Task: estimate the r²SCAN+rVV10 result for La₇OsBr₁₂ (R3̄).
Answer: E_f -1.90 eV/atom

Q: What does r²SCAN+SOC give for ordered In₀.₆Al₀.₄Sb₀.₄As₀.₆ (R3m) (remark: doubtful: it includes the strain energy of another functional's geometry)?
A: The E_f is -0.34 eV/atom.

Task: estimate the r²SCAN+rVV10 result for CuGa₂Te₄ (I4̄2m).
Answer: E_f -0.28 eV/atom

Task: estimate the AM05 result for CsKPdBr₄ (I4̄m2).
Answer: E_f -1.22 eV/atom

Q: What does GAM give for Sc₅Pb₄ (C2/m)?
A: The E_f is -0.15 eV/atom.

Task: estimate the B3LYP result for Lu₇Bi₈RuO₃₂ (P1).
Answer: E_f -1.90 eV/atom

Q: What does r2SCAN meta-GGA give for ordered Li₂Zr₀.₅Ti₀.₅O₃ (C2)?
A: The E_f is -2.89 eV/atom.

Task: estimate the DFT (PBEsol) result for ordered Cd₀.₁₂₅Mg₀.₈₇₅S₀.₆₂₅Se₀.₃₇₅ (P3m1).
Answer: E_f -1.24 eV/atom

Q: What does DFT (PBEsol) give for ordered BaMg₂Zn₀.₅Cd₀.₅Ni (P4mm)?
A: The E_f is -0.07 eV/atom.

Q: What does HSE06 hybrid DFT give for NiCu₃ (Pmmm)?
A: The E_f is 0.07 eV/atom.

Q: What does r2SCAN meta-GGA give for TiSe₃ (Cmcm) (remark: doubtful: it includes the strain energy of another functional's geometry)?
A: The E_f is -0.94 eV/atom.

Task: estimate the r²SCAN+rVV10 result for CsCrSe (P4/nmm).
Answer: E_f -0.76 eV/atom

Q: What does DFT (PBEsol) give for WNiB (Cmcm)?
A: The E_f is -0.34 eV/atom.

Task: estimate the r²SCAN+rVV10 result for Li4Y3PaTe8 (R-3m).
Answer: E_f -1.39 eV/atom

Q: What does r²SCAN+rVV10 give for Cd₃Te₂Se (Imm2)?
A: The E_f is -0.58 eV/atom.

Task: estimate the r2SCAN meta-GGA result for Nb₂PdTe₄ (C2/m).
Answer: E_f -0.49 eV/atom